Mg4ZnO4(OH)2 (P-3m1) was studied in r2SCAN+rVV10, where its formation energy equals -2.4 eV per atom.
Within r2SCAN meta-GGA, orthorhombic Ta₂Ru₅Rh (Pbam, #55) is found to have a formation energy of -0.3 eV per atom.
Within r2SCAN meta-GGA, SrPd2As2 (I4/mmm) is found to have a formation energy of -0.8 eV per atom.
B4C (P1) was studied in r2SCAN meta-GGA, where its formation energy equals 0.0 eV per atom. When B4C (R-3m) is measured, the formation enthalpy is -0.147 eV/atom (298 K).
orthorhombic CuNb₂HS₄ (Pmma, #51) was studied in HSE06+D3, where its formation energy equals -1.0 eV per atom.
Within MACE-MPA-0 (machine-learned potential), monoclinic VMoCu₁₀ (C2/m, #12) is found to have a formation energy of 0.2 eV per atom.
tetragonal Nb₅VIr₂ (P4̄m2, #115) was studied in r2SCAN meta-GGA, where its formation energy equals -0.5 eV per atom.
Within r2SCAN meta-GGA, orthorhombic BaGeO₂S (Cmcm, #63) is found to have a formation energy of -2.1 eV per atom.
Within PET-OMat-S (machine-learned potential), hexagonal HfTa₂V₃N₆ (P6̄m2, #187) is found to have a formation energy of -1.1 eV per atom.
orthorhombic FeCo₂Sn₃ (Pmma, #51) was studied in r2SCAN meta-GGA, where its formation energy equals 0.1 eV per atom.
Zn3In2Te6 (Cm) was studied in r2SCAN meta-GGA, where its formation energy equals -0.5 eV per atom.
Within optB88-vdW, orthorhombic SnGe₃O₈ (Immm, #71) is found to have a formation energy of -1.8 eV per atom.
Within MACE-MPA-0+D3(BJ) (machine-learned potential), monoclinic CsKCeI₅Br (Cm, #8) (m/n superlattice, m = 1, n = 1) is found to have a formation energy of -1.7 eV per atom.
Within r2SCAN+D3(BJ), trigonal WSSe (P3m1, #156) is found to have a formation energy of -0.8 eV per atom.
Within PBE+D3, Li2CdGeS4 (Pmn21) is found to have a formation energy of -0.9 eV per atom.
Ca4Au3Sb (Im-3m) was studied in r2SCAN+rVV10, where its formation energy equals -0.9 eV per atom.
rhombohedral Sc₆MoO₁₂ (R3̄, #148) was studied in r2SCAN meta-GGA, where its formation energy equals -3.5 eV per atom.
Within r2SCAN meta-GGA, Cu2IrS4 (Imma) is found to have a formation energy of -0.3 eV per atom.
trigonal MgPb₃Sn₂S₆ (P3m1, #156) was studied in HSE06 hybrid DFT, where its formation energy equals -0.6 eV per atom.
Within PET-OMat-S (machine-learned potential), CaFe5 (P6/mmm) is found to have a formation energy of 0.2 eV per atom.
Within DFT-LDA, orthorhombic GeSn₃O₄ (Amm2, #38) (remark: doubtful: it includes the strain energy of another functional's geometry) is found to have a formation energy of -1.5 eV per atom.
HoNiHg (Cmcm) was studied in r2SCAN meta-GGA, where its formation energy equals -0.5 eV per atom.
Within vdW-DF2, rhombohedral YCoH₆ (R3̄m, #166) is found to have a formation energy of -0.3 eV per atom.
Within r2SCAN meta-GGA, orthorhombic PuSi (Pnma, #62) is found to have a formation energy of -0.7 eV per atom.